| compound | space group | theory | result |
|---|---|---|---|
| Ga3N2As | P3m1 | PET-OMat-S (machine-learned potential) | cell volume (6 atoms) 90.99 Å³ |
| In5N3P2 | R-3m | optPBE-vdW | cell volume V (hexagonal axes) 493.3 Å³; number of formula units Z 3; volume per atom 16.44 Å³ |